With MACE-MPA-0+D3(BJ) (machine-learned potential), we obtain for ordered Ti0.5Zr0.5O2 [Cmmm] a volume of the unit cell (12 atoms) of 141.5 Å³.
Calculations on Cd2PtO4 [Cmmm] with WC yield a conventional cell volume of 195.7 Å³ and a number of atoms in the cell of 14.
Calculations on OsAsP [P2/m] with SevenNet-l3i5 (machine-learned potential) yield a cell volume V (6 atoms) of 96.76 Å³.
With r2SCAN, we obtain for orthorhombic perovskite BiInO3 [Pna21] a unit cell volume (20 atoms) of 283.6 Å³.
Calculations on C14 NbMn2 with PBE yield a unit cell volume (12 atoms) of 159.0 Å³.
Calculations on LuCd4O(BO3)3 [Cm] with optB86b-vdW yield a cell volume V (36 atoms) of 425.5 Å³.
With SevenNet-l3i5 (machine-learned potential), we obtain for scheelite-type YVO4 [I41/a] a cell volume of 294.3 Å³ and a number of atoms in the cell of 24.
With r2SCANh, we obtain for Cu4Mg8Al3GeSe16 [Cm] a cell volume (Z = 4) of 3101 Å³.
With MEAM (force field), we obtain for MnFe3Co2Ni4 [Pmm2] a volume of the unit cell (10 atoms) of 114.2 Å³ and a volume per atom of 11.42 Å³.
With LDA, we obtain for TiIrCu2 [P4/mmm] a unit cell volume of 50.76 Å³ and a number of atoms in the cell of 4.
With WC, we obtain for CdHgSSe [P3m1] a volume of the unit cell of 107.3 Å³ and a number of formula units Z of 1.
With r2SCAN, we obtain for Y3WB7 [Cmcm] a unit-cell volume of 526.2 Å³ and a number of atoms in the cell of 44.
Calculations on Pt3Ag [Pmm2] with SevenNet-l3i5 (machine-learned potential) yield a conventional cell volume (4 atoms) of 64.75 Å³ and a volume per atom of 16.19 Å³.
With r2SCAN, we obtain for TiAl2Si [I4/mmm] a volume of the unit cell (Z = 2) of 119.0 Å³.
With r2SCAN, we obtain for AlS [R3m] a volume of the conventional unit cell (hexagonal axes, Z = 6) of 272.8 Å³.
Calculations on Al6As3Sb2Bi [C2/m] with r2SCAN yield a conventional cell volume of 507.9 Å³ and a number of formula units Z of 2.
With PBEsol, we obtain for Ag4Al3GaTe8 [Cm] a volume of the conventional unit cell of 965.4 Å³, a number of formula units Z of 2 and a volume per atom of 30.17 Å³.
Calculations on nadorite (PbSbO2Cl) with r2SCAN yield a unit cell volume (Z = 4) of 379.7 Å³.
With rMS-RPBEl, we obtain for ThSi2-type YSi2 a volume of the conventional unit cell of 231.5 Å³ and a number of formula units Z of 4.
Calculations on LiF [Fm-3m] with PBE yield a conventional cell volume (8 atoms) of 68.31 Å³.
Calculations on ordered AlAs0.5Sb0.5 [R3m] with CHGNet 0.3.0 (machine-learned potential) yield a unit cell volume (hexagonal axes) of 315.1 Å³ and a number of atoms in the cell of 12.
With WC, we obtain for Rb3LaCl6 [R-3] a volume of the unit cell (hexagonal axes) of 1112 Å³ and a number of formula units Z of 3.
With r2SCAN-L, we obtain for V5Ge3 [I4/mcm] a volume of the unit cell (Z = 4) of 439.0 Å³ and a volume per atom of 13.72 Å³.
Calculations on Sb [Fm-3m] with SCAN yield a volume of the conventional unit cell (4 atoms) of 106.8 Å³.
Calculations on BaZnSbF [P4/nmm] with r2SCAN+rVV10 yield a unit cell volume of 189.6 Å³ and a number of formula units Z of 2.
With HSE06, we obtain for LaNdAcMnPO3Te [R-3m] a unit cell volume (hexagonal axes) of 1149 Å³, a number of formula units Z of 6 and a volume per atom of 21.27 Å³.
With HSE06, we obtain for Bi3IrO6 [Ia-3] a unit cell volume of 1266 Å³ and a number of atoms in the cell of 80.
With LDA, we obtain for La3Mg2Ga [P-3m1] a volume of the conventional unit cell (Z = 1) of 167.4 Å³.
Calculations on Rb2InBiBr5Cl [P1] with HSE06 yield a unit cell volume (10 atoms) of 404.5 Å³.
With r2SCAN, we obtain for Zr2FeNi9 [P4/mmm] a cell volume (12 atoms) of 146.1 Å³.
With LDA, we obtain for AgCuCl2 [P3m1] a unit-cell volume (4 atoms) of 80.56 Å³ and a volume per atom of 20.14 Å³.
Calculations on PdTe3Se2 [P-3m1] with r2SCAN+rVV10 yield a unit-cell volume of 154.0 Å³ and a number of formula units Z of 1.